DFT results

We ran r2SCAN+rVV10 on Au2InGa2 [P-3m1] and found that its spin polarization of the current (negative for minority spin) is 0.00 %, its RMS Fermi velocity vF,rms is 12.14 10⁵ m/s, its lowest Drude plasma frequency in any crystal direction is 7.27 eV, its product of bulk resistivity and electron mean free path is 10.0 10⁻¹⁶ Ω m², its ρλ along the best axis is 9.4 10⁻¹⁶ Ω m² and its resistivity times electron mean free path along the axis where the product is largest is 11.5 10⁻¹⁶ Ω m².
When Ba4ScNb3O12 [Im-3m] is calculated with r2SCAN, the spin polarization of the current (negative for minority spin) is 14 %, the lowest Drude plasma frequency in any crystal direction is 3.05 eV, the ħω_p (largest principal component) is 3.05 eV, the product of bulk resistivity and electron mean free path is 23.0 10⁻¹⁶ Ω m², the ρλ along the best axis is 23.0 10⁻¹⁶ Ω m² and the resistivity times electron mean free path along the axis where the product is largest is 23.0 10⁻¹⁶ Ω m².